DFT results

- ilmenite ZnSnO3: DFT-r2SCAN largest principal value of the lattice thermal conductivity tensor at 300 K from r²SCAN with van der Waals interactions 7.61 W m-1 K-1